Simulation summary

Crystal; Symmetry; Method; Remark; Result
SrCa2Se3; Immm; r2SCAN+rVV10; -; "field gradient Vzz (Sr) -1.55 ×10²¹ V/m²; field gradient's asymmetry (Sr) 0.70; quadrupole coupling size (Sr) 11.4 MHz; highest NQR line (Sr) 1.82 MHz; field gradient Vzz (Ca) 0.49 ×10²¹ V/m²; field gradient's asymmetry (Ca) 0.43"
Hf2Ga3 on Ge(111); -; r2SCAN meta-GGA; -; interface energy 0.91 J/m²
Cu₅Zn; P-62m, No. 189; r2SCAN meta-GGA; -; energy of formation 0.0 eV per atom
CaMgGe; F-43m, No. 216; DFT (PBEsol); -; "lowest optical phonon at the zone centre (negative if imaginary) 207.0 cm⁻¹; birefringence (extraordinary less ordinary index) 0.000"
Rb₂Li₂PuTe₄; C2/m, No. 12; r2SCAN+rVV10; -; distance to the next valence band of its spin 0.02 eV
Nb₂V₃W₂; C2/m, No. 12; r2SCAN meta-GGA; -; "colour CIELAB (L*) 81; colour CIELAB (a*) 0.00; colour CIELAB (b*) 3; colour CIELAB (C*) 3"
CsLiGeF₆; P312, No. 149; HSE06+BSE; -; "binding energy of the lowest direct exciton 2.993 eV; energy of the lowest bright exciton 6.474 eV; refractive index at 589 nm with excitons 1.473"
KLaS₂; R-3m, No. 166; r2SCAN+rVV10; -; "rms displacement at 298 K (K, c) 0.115 Å; rms displacement at 298 K (K, perpendicular to c) 0.132 Å; rms displacement at 298 K (La, c) 0.105 Å; rms displacement at 298 K (La, perpendicular to c) 0.083 Å; rms displacement at 298 K (S, c) 0.104 Å; rms displacement at 298 K (S, perpendicular to c) 0.098 Å"
CdGa₄P₄S; R3m, No. 160; r2SCAN meta-GGA; -; "strongest infrared line 337 cm-1; strongest infrared line's intensity 1016 km/mol; total infrared intensity 3275 km/mol; highest polar longitudinal frequency 390 cm-1"
SrVCoAs₂; I-4m2, No. 119; r2SCAN meta-GGA; -; spin polarisation at Fermi level 100 %
Ti₂TaP₂; P4/mbm, No. 127; r2SCAN meta-GGA; -; "width of hyperbolic range 0.00 eV; mean interband ε2 from 800 to 2500 nm 44"
BPSe₄; I-4, No. 82; r2SCAN meta-GGA; signs depend on the cell's orientation; "ions' part of the Pockels coefficient (r41) -0.62 pm/V; ions' part of the Pockels coefficient (r63) -0.45 pm/V; ions' part of the Pockels coefficient (r13) -0.81 pm/V; ions' part of the Pockels coefficient (r51) -0.08 pm/V"